Calculated properties

## MnPtPd2Fe4 in Pmmm
LDA (VWN) results
remark: another spin order may be lower
net magnetic moment: 15.57 μB per formula unit

## VWNi$_6$ in Pmm2, no. 25
r2SCAN results
remark: the magnetic order is undecided
net magnetic moment: 0.00 μB per formula unit

## triclinic CrO5Ru in P-1
r2SCAN+rVV10 results
net magnetic moment: 0.00 μB per formula unit

## LuVO$_3$ perovskite
HSE06 results
net magnetic moment: 2.0 μB per formula unit

## Co$_2$RhGa$_2$ in I4/mmm, no. 139
r2SCAN+rVV10 results
remark: the magnetic order is undecided
net magnetic moment: 3.03 μB per formula unit

## platinum monogermanide in P2$_1$3, no. 198
r2SCAN results
net magnetic moment: 0.00 μB per formula unit

## LiCoGe in P4/nmm
r2SCAN results
net magnetic moment: 0.00 μB per formula unit

## GeSe·2H$_2$O in Cmc2$_1$, no. 36
r2SCAN+D4 results
net magnetic moment: 0.00 μB per formula unit

## rubidium nickel tribromide in P6$_3$/mmc, no. 194
r2SCAN results
remark: not the ground state
net magnetic moment: 2.0 μB per formula unit

## Y$_3$CdO in Pm$\bar{3}$m, no. 221
r2SCAN results
net magnetic moment: 0.00 μB per formula unit

## Heusler Pd$_2$TiSn in Fm$\bar{3}$m, no. 225
BEEF-vdW results
net magnetic moment: 0.00 μB per formula unit

## NiMnS$_2$ in Pmma, no. 51
r2SCAN+rVV10 results
net magnetic moment: 0.00 μB per formula unit

## Bi3O4Cl in P4/mmm
r2SCAN results
net magnetic moment: 0.00 μB per formula unit

## MnNi4 in I4/m
r2SCAN+rVV10 results
net magnetic moment: 6.44 μB per formula unit

## hexagonal Ge4PrRh6 in P-6m2
r2SCAN results
remark: 4f moments left out
net magnetic moment: 0.00 μB per formula unit

## FeGa$_2$O$_4$ in I4$_1$/amd, no. 141
r2SCAN+U results
net magnetic moment: 0.00 μB per formula unit

## MnCo$_2$Mg$_3$ in P4/mmm, no. 123
HSE06 results
remark: another spin order may be lower
net magnetic moment: 8.02 μB per formula unit

## Th$_2$Co$_{15}$Al$_2$ in R$\bar{3}$m, no. 166
r2SCAN results
net magnetic moment: 22.43 μB per formula unit

## VW4S6Se4 in P3m1
optB88-vdW results
remark: another spin order may be lower
net magnetic moment: 0.60 μB per formula unit

## tetragonal AgCd2V in P4/mmm
r2SCAN results
net magnetic moment: 0.00 μB per formula unit

## WRu3Si2 in P-3m1
r2SCAN results
net magnetic moment: 0.00 μB per formula unit

## niobium(V) oxide in C2, no. 5
HSE06 results
net magnetic moment: 0.00 μB per formula unit

## ErFeC in P4$_2$/mmc, no. 131
r2SCAN results
remark: 4f moments left out
net magnetic moment: 0.00 μB per formula unit

## CaBe$_2$O$_3$ in Cmc2$_1$, no. 36
r2SCAN0 results
net magnetic moment: 0.00 μB per formula unit